crystal  space group  functional  result
Zr2NiPt  Amm2  r2SCAN  energy above the convex hull 14 meV atom⁻¹; cohesive energy (E<sub>coh</sub>) 6.25 eV per atom; Fermi-level density of states 0.46 per eV per atom; bare linear specific-heat coefficient γ<sub>b</sub> 4.36 mJ/(mol K²); mass per unit volume 10.07 g/cm³; energy of formation including the spin-orbit interaction -0.818 eV per atom
LaIr<sub>2</sub>B<sub>2</sub>N  No. 139  r2SCAN  energy above the convex hull 0.0 meV atom⁻¹; cohesive energy (E<sub>coh</sub>) 6.95 eV per atom; Fermi-level density of states 0.16 per eV per atom; bare linear specific-heat coefficient γ<sub>b</sub> 2.34 mJ/(mol K²); mass per unit volume 12.09 g/cm³; energy of formation including the spin-orbit interaction -1.042 eV per atom
MgCu2Al5  Immm  r2SCAN  energy above the convex hull 85 meV atom⁻¹; cohesive energy (E<sub>coh</sub>) 3.52 eV per atom; Fermi-level density of states 0.25 per eV per atom; bare linear specific-heat coefficient γ<sub>b</sub> 4.72 mJ/(mol K²); mass per unit volume 3.86 g/cm³
Ca<sub>2</sub>FeAlPO<sub>3</sub>  No. 129  r2SCAN  energy above the convex hull 0.0 meV atom⁻¹; cohesive energy (E<sub>coh</sub>) 5.56 eV per atom; Fermi-level density of states 0.016 per eV per atom; bare linear specific-heat coefficient γ<sub>b</sub> 0.32 mJ/(mol K²); mass per unit volume 3.92 g/cm³
CaPd<sub>4</sub>In<sub>2</sub>Al  No. 166  r2SCAN  energy above the convex hull 55 meV atom⁻¹; cohesive energy (E<sub>coh</sub>) 4.07 eV per atom; Fermi-level density of states 0.32 per eV per atom; bare linear specific-heat coefficient γ<sub>b</sub> 6.00 mJ/(mol K²); mass per unit volume 8.32 g/cm³
ThPu2N4  Cmcm  r2SCAN  energy above the convex hull 3 meV atom⁻¹; cohesive energy (E<sub>coh</sub>) 6.07 eV per atom; Fermi-level density of states 0.13 per eV per atom; bare linear specific-heat coefficient γ<sub>b</sub> 2.10 mJ/(mol K²); mass per unit volume 12.05 g/cm³; energy of formation including the spin-orbit interaction -1.597 eV per atom
Sr<sub>4</sub>RhH<sub>7</sub>  No. 12  r2SCAN  energy above the convex hull 59 meV atom⁻¹; cohesive energy (E<sub>coh</sub>) 2.98 eV per atom; Fermi-level density of states 0.17 per eV per atom; bare linear specific-heat coefficient γ<sub>b</sub> 4.9 mJ/(mol K²); mass per unit volume 3.72 g/cm³
BaCuIn<sub>4</sub>  No. 63  r2SCAN  energy above the convex hull 79 meV atom⁻¹; cohesive energy (E<sub>coh</sub>) 2.94 eV per atom; Fermi-level density of states 0.33 per eV per atom; bare linear specific-heat coefficient γ<sub>b</sub> 4.62 mJ/(mol K²); mass per unit volume 7.11 g/cm³
Sr<sub>2</sub>Pd<sub>3</sub>AuSn<sub>4</sub>  No. 115  r2SCAN  energy above the convex hull 13 meV atom⁻¹; cohesive energy (E<sub>coh</sub>) 3.94 eV per atom; Fermi-level density of states 0.43 per eV per atom; bare linear specific-heat coefficient γ<sub>b</sub> 10.0 mJ/(mol K²); mass per unit volume 8.19 g/cm³; energy of formation including the spin-orbit interaction -0.705 eV per atom
MgIr<sub>4</sub>Ge<sub>6</sub>  No. 121  r2SCAN  energy above the convex hull 0.0 meV atom⁻¹; cohesive energy (E<sub>coh</sub>) 5.23 eV per atom; Fermi-level density of states 0.13 per eV per atom; bare linear specific-heat coefficient γ<sub>b</sub> 3.3 mJ/(mol K²); mass per unit volume 10.7 g/cm³; energy of formation including the spin-orbit interaction -0.355 eV per atom
LaY<sub>2</sub>Zr  No. 160  r2SCAN  energy above the convex hull 104 meV atom⁻¹; cohesive energy (E<sub>coh</sub>) 4.36 eV per atom; Fermi-level density of states 1.05 per eV per atom; bare linear specific-heat coefficient γ<sub>b</sub> 9.92 mJ/(mol K²); mass per unit volume 5.43 g/cm³
YCo<sub>2</sub>Si<sub>4</sub>  No. 62  r2SCAN  energy above the convex hull 92 meV atom⁻¹; cohesive energy (E<sub>coh</sub>) 5.13 eV per atom; Fermi-level density of states 0.24 per eV per atom; bare linear specific-heat coefficient γ<sub>b</sub> 3.92 mJ/(mol K²); mass per unit volume 5.46 g/cm³